| crystal | space group | system | method | remark | result |
|---|---|---|---|---|---|
| Cu2ZnGeTe2S2 | C2 | temperature: 300, mass of: S, mass: 79.0 | Boltzmann equation in r²SCAN+rVV10, with S's mass set to 79 | - | orientation-averaged phonon thermal conductivity at 300 K from the Boltzmann transport equation using r²SCAN and a modified mass for one element 6.17 W/m·K; phonon thermal conductivity κph in the highest-κ direction at 300 K, from the Boltzmann equation with r2SCAN and a modified mass for one element 6.42 W/m·K; lattice thermal conductivity along the least conductive direction at 300 K (BTE, r2SCAN, one element's atomic mass modified) 5.93 W/m·K; ratio of κph along the most conductive direction to that along the least conductive at 300 K with one element assigned a different mass (Boltzmann transport, r²SCAN meta-GGA) 1.08; direction-averaged κL at 300 K without isotope scattering (r2SCAN phonon BTE, modified atomic mass for one element) 6.25 W/m·K; average phonon linewidth-to-frequency ratio at 300 K from the r2SCAN Boltzmann transport equation with the mass of one element modified 1.69 % |
| orthorhombic CsMgScS₃ | #63 | temperature: 300, mass of: Cs, mass: 23.0 | Boltzmann equation in r²SCAN, with Cs's mass set to 23 | - | orientation-averaged phonon thermal conductivity at 300 K from the Boltzmann transport equation using r²SCAN and a modified mass for one element 2.81 W/m·K; phonon thermal conductivity κph in the highest-κ direction at 300 K, from the Boltzmann equation with r2SCAN and a modified mass for one element 4.20 W/m·K; lattice thermal conductivity along the least conductive direction at 300 K (BTE, r2SCAN, one element's atomic mass modified) 0.89 W/m·K; ratio of κph along the most conductive direction to that along the least conductive at 300 K with one element assigned a different mass (Boltzmann transport, r²SCAN meta-GGA) 4.72; direction-averaged κL at 300 K without isotope scattering (r2SCAN phonon BTE, modified atomic mass for one element) 2.84 W/m·K; average phonon linewidth-to-frequency ratio at 300 K from the r2SCAN Boltzmann transport equation with the mass of one element modified 2.50 % |
| ZnSiSb2 | I-42d | temperature: 300, mass of: Zn, mass: 112.4 | Boltzmann equation in r²SCAN+rVV10, with Zn's mass set to 112.4 | - | orientation-averaged phonon thermal conductivity at 300 K from the Boltzmann transport equation using r²SCAN and a modified mass for one element 12.28 W/m·K; phonon thermal conductivity κph in the highest-κ direction at 300 K, from the Boltzmann equation with r2SCAN and a modified mass for one element 12.57 W/m·K; lattice thermal conductivity along the least conductive direction at 300 K (BTE, r2SCAN, one element's atomic mass modified) 11.70 W/m·K; ratio of κph along the most conductive direction to that along the least conductive at 300 K with one element assigned a different mass (Boltzmann transport, r²SCAN meta-GGA) 1.07; direction-averaged κL at 300 K without isotope scattering (r2SCAN phonon BTE, modified atomic mass for one element) 12.75 W/m·K; average phonon linewidth-to-frequency ratio at 300 K from the r2SCAN Boltzmann transport equation with the mass of one element modified 0.60 % |
| orthorhombic MgVO₃ | #63 | temperature: 300, mass of: Mg, mass: 182.4 | Boltzmann equation in r²SCAN, with Mg's mass set to 182.4 | without scattering by spins | orientation-averaged phonon thermal conductivity at 300 K from the Boltzmann transport equation using r²SCAN and a modified mass for one element 9.09 W/m·K; phonon thermal conductivity κph in the highest-κ direction at 300 K, from the Boltzmann equation with r2SCAN and a modified mass for one element 11.11 W/m·K; lattice thermal conductivity along the least conductive direction at 300 K (BTE, r2SCAN, one element's atomic mass modified) 6.63 W/m·K; ratio of κph along the most conductive direction to that along the least conductive at 300 K with one element assigned a different mass (Boltzmann transport, r²SCAN meta-GGA) 1.68; direction-averaged κL at 300 K without isotope scattering (r2SCAN phonon BTE, modified atomic mass for one element) 9.34 W/m·K; BTE-calculated LTC along the a axis at 300 K using r2SCAN with one element assigned a different mass 9.54 W/m·K |